According to r2SCAN shifted to the HSE06 gap, FeAsP (Pmn21, no. 31) has a RI at 589 nm (along a) of 4.39, a refractive index n along [010] at λ = 589 nm of 4.61 and an index of refraction along c at a wavelength of 589 nm of 4.92.

According to r²SCAN, CrFe4Rh (F-43m) (+1.5% biaxial strain in the (001) plane) has a calculated energy band gap of 0.00 eV.